Q: What does r2SCAN give for Fe3Ir2 (space group C2/m)?
A: The energy above hull is 99 meV/atom, the cohesive energy is 5.74 eV/atom, the states at Fermi level is 0.61 per eV per atom, the unenhanced Sommerfeld coefficient is 7.15 mJ/(mol K²), the density is 14.09 g/cm³ and the formation energy with spin-orbit coupling is -0.087 eV/atom.

Task: estimate the r2SCAN result for K4FeNp3O12 (space group Im-3m, cubic).
Answer: energy above hull 51 meV/atom, cohesive energy 5.42 eV/atom, states at Fermi level 0.24 per eV per atom, unenhanced Sommerfeld coefficient 11.2 mJ/(mol K²), density 6.28 g/cm³ and formation energy with spin-orbit coupling -2.701 eV/atom

Q: What does r2SCAN give for MnCu6Ga2 (space group C2/m, monoclinic)?
A: The energy above hull is 85 meV/atom, the cohesive energy is 3.63 eV/atom, the states at Fermi level is 0.27 per eV per atom, the unenhanced Sommerfeld coefficient is 5.76 mJ/(mol K²) and the density is 8.14 g/cm³.

Task: estimate the r2SCAN result for FeRuIr2 (space group Pmmm, orthorhombic).
Answer: energy above hull 59 meV/atom, cohesive energy 6.37 eV/atom, states at Fermi level 0.78 per eV per atom, unenhanced Sommerfeld coefficient 7.32 mJ/(mol K²), density 16.56 g/cm³ and formation energy with spin-orbit coupling -0.072 eV/atom

Q: What does r2SCAN give for Sc3Cu4Si4 (space group Immm, orthorhombic)?
A: The energy above hull is 0.0 meV/atom, the cohesive energy is 4.86 eV/atom, the states at Fermi level is 0.20 per eV per atom, the unenhanced Sommerfeld coefficient is 5.2 mJ/(mol K²) and the density is 5.08 g/cm³.

Q: What does r2SCAN give for YCu4In (space group F-43m)?
A: The energy above hull is 0.0 meV/atom, the cohesive energy is 3.99 eV/atom, the states at Fermi level is 0.04 per eV per atom, the unenhanced Sommerfeld coefficient is 0.48 mJ/(mol K²) and the density is 8.22 g/cm³.

Task: estimate the r2SCAN result for Au3Ga (space group I4/mcm, tetragonal).
Answer: energy above hull 59 meV/atom, cohesive energy 3.33 eV/atom, states at Fermi level 0.29 per eV per atom, unenhanced Sommerfeld coefficient 2.76 mJ/(mol K²), density 15.89 g/cm³ and formation energy with spin-orbit coupling -0.061 eV/atom

Task: estimate the r2SCAN result for Zr2Ti3Ga4 (space group P21/c, monoclinic).
Answer: energy above hull 0.0 meV/atom, cohesive energy 4.71 eV/atom, states at Fermi level 0.58 per eV per atom, unenhanced Sommerfeld coefficient 12.33 mJ/(mol K²) and density 6.34 g/cm³